Computed values

trigonal CaBe$_{2}$Sb$_{2}$ (P$\bar{3}$m1) / PET-MAD-S 1.6 (machine-learned potential) / atomic volume: 22.1 Å^3/atom
WMoS3Se (P3m1), +1% biaxial strain in the (0001) plane / MACE-MPA-0+D3(BJ) (machine-learned potential) / atomic volume: 18.7 Å^3/atom
monoclinic Mg$_{3}$Co$_{2}$O$_{6}$(10$\bar{1}$) slab (C2/m), treated as non-magnetic / r2SCAN meta-GGA / surface ionization potential: 4.48 eV
rock-salt MgS (Fm-3m) / GGA-PBEsol / calculated E$_{g}$^dir: 3.699 eV